Q: What does r2SCAN+rVV10 give for P42/ncm AuBr(001) on I-42d CuInSe2(110)?
A: The work of separation per unit area is 0.174 J/m2, the shortest interfacial contact distance is 3.35 Å and the dipole-induced potential shift at the interface is -0.0585 eV.

Q: What does r2SCAN+rVV10 give for NbAu2(10-10) [P6/mmm] grown on SrAl4O7(100) [C2/c] (remark: this method failed a lab check: work of separation)?
A: The work of separation per unit area is 2.13 J/m2.

Task: estimate the r2SCAN+rVV10 result for CaF2(111) [Fm-3m] grown on Y3TaO7(110) [C2221].
Answer: work of separation per unit area 1.46 J/m2, shortest interfacial contact distance 2.27 Å and dipole-induced potential shift at the interface -0.119 eV

Q: What does r2SCAN+rVV10 give for HoS(100) [Fm-3m] grown on AuZn(111) [Pm-3m]?
A: The work of separation per unit area is 1.53 J/m2, the shortest interfacial contact distance is 2.65 Å and the work function of HoS minus that of AuZn is -2.02 eV.

Q: What does r2SCAN+rVV10 give for NaBr(100) [Fm-3m] grown on AlGaAs2(100) [P-4m2] [zincblende (110)]?
A: The work of separation per unit area is 0.233 J/m2, the shortest interfacial contact distance is 2.62 Å and the dipole-induced potential shift at the interface is -0.834 eV.

Task: estimate the r2SCAN+rVV10 result for PtSn(10-10) [P63/mmc] grown on LaMg2(111) [Fd-3m].
Answer: work of separation per unit area 2.49 J/m2, shortest interfacial contact distance 2.75 Å and work function of PtSn minus that of LaMg2 1.41 eV

Q: What does r2SCAN+rVV10 give for LaPt2(111) [Fd-3m] grown on GaSe(0001) [P63/mmc] (remark: this method failed a lab check: work of separation)?
A: The work of separation per unit area is 1.13 J/m2.

Task: estimate the r2SCAN+rVV10 result for NdScO3(001) [Pnma] grown on SrHfO3(001) [Pnma].
Answer: work of separation per unit area 3.29 J/m2, shortest interfacial contact distance 2.08 Å and dipole-induced potential shift at the interface -0.19 eV